Simulation summary

GeAlSbSe in P3m1 by HSE06+D3(BJ) -> cell volume V (Z = 1) 104.1 Å³
MgCo₂B₂ in I4/mmm by PBEsol -> volume of the unit cell (Z = 2) 95.55 Å³, volume per atom 9.555 Å³